With r2SCAN+U, we obtain for Y8Ni3SnF32 (C2/m) a unit cell volume (88 atoms) of 1239 Å³.

With r²SCAN, we obtain for ZrSc5GaTe2 (Amm2) a unit cell volume of 405.2 Å³ and a number of atoms in the cell of 18.

Calculations on LiBaPrTeO6 (F-43m) with r²SCAN yield a unit cell volume of 504.5 Å³ and a number of formula units Z of 4.

With rev-vdW-DF2, we obtain for TeAsBr (C2/m) a unit cell volume of 342.6 Å³ and a number of formula units Z of 4.

With r²SCAN, we obtain for BaLaNi2As2 (P-3m1) a unit cell volume (6 atoms) of 133.4 Å³.

Calculations on NaMgBi (R-3m) with PET-MAD-S 1.6 (machine-learned potential) yield a unit cell volume (hexagonal axes, Z = 6) of 544.5 Å³.

With AM05, we obtain for Cs6AgAuO2 (P-6m2) a unit cell volume of 386.8 Å³, a number of atoms in the cell of 10 and a volume per atom of 38.68 Å³.

Calculations on Pt2Pb3 (P-3m1) with r²SCAN yield a unit cell volume of 122.5 Å³ and a number of formula units Z of 1.

Calculations on zinc-blende BeS (F-43m) with LDA yield a unit cell volume (Z = 4) of 110.3 Å³.

With r²SCAN, we obtain for TmMg3 (P63/mmc) a unit cell volume of 194.1 Å³ and a number of formula units Z of 2.

Calculations on Sc2NiAs (Fm-3m) with r²SCAN yield a unit cell volume of 271.7 Å³ and a number of atoms in the cell of 16.

Calculations on TaPd8 (I4/mmm) with vdW-DF-C09 yield a unit cell volume (Z = 2) of 265.5 Å³.

Calculations on Rb2ZnSeSO6 (R-3m) with GGA-PBE yield a unit cell volume (hexagonal axes) of 1082 Å³, a number of atoms in the cell of 66 and a volume per atom of 16.40 Å³.

Calculations on SrSnO2 (Pmmn) with WC yield a unit cell volume (8 atoms) of 163.3 Å³.

Calculations on NbTi3Si2Ge2 (Pm) with r²SCAN yield a unit cell volume of 124.0 Å³ and a number of atoms in the cell of 8.

Calculations on VMoB2 (P-1) with r²SCAN yield a unit cell volume (Z = 2) of 77.65 Å³.